According to r²SCAN+rVV10, CaIrO3 (Cmcm) has a volume of the unit cell (Z = 4) of 223.6 Å³ and a volume per atom of 11.18 Å³.

At the HSE06+D3 level, KSbS2 (Fdd2, no. 43) shows a conventional cell volume of 823.4 Å³, a number of formula units Z of 8 and a volume per atom of 25.73 Å³.

At the MS2 level, HfZr2Nb2N5 (I4mm) shows a conventional cell volume of 226.3 Å³ and a number of atoms in the cell of 20.

At the SevenNet-l3i5 (machine-learned potential) level, BiNiO3 (Imma) (remark: doubtful: it relaxed to a cell whose proportions differ from the given one's by over 8%) shows a conventional cell volume of 243.5 Å³, a number of atoms in the cell of 20 and a volume per atom of 12.18 Å³.

At the r²SCAN level, LaCoO3 (R-3c) shows a unit cell volume (hexagonal axes, 30 atoms) of 330.8 Å³.

According to PBEsol, CMo2 (P-3m1, no. 164) has a unit cell volume of 36.74 Å³ and a number of formula units Z of 1.

At the SevenNet-l3i5 (machine-learned potential) level, Y2BiO2 (I4/mmm, no. 139) shows a cell volume V (Z = 2) of 207.3 Å³ and a volume per atom of 20.73 Å³.

According to r²SCAN, Y2NiAl (Amm2, no. 38) has a unit cell volume of 182.3 Å³ and a number of formula units Z of 2.